Calculated properties

compound; space group; functional; result
Mg5PdSn; P4/mmm; rev-vdW-DF2; unit cell volume (7 atoms) 155.0 Å³
tetragonal ZnGaSb₂; I4̄2d; r2SCAN+rVV10; "unit cell volume 443.8 Å³; number of formula units Z 4; volume per atom 27.74 Å³"
trigonal Mg₃Sb₂; P3̄m1; GGA-PBEsol; "unit cell volume 129.1 Å³; number of atoms in the cell 5; volume per atom 25.82 Å³"
Sb2STe2; R-3m; LDA; "unit cell volume (hexagonal axes) 420.6 Å³; number of formula units Z 3"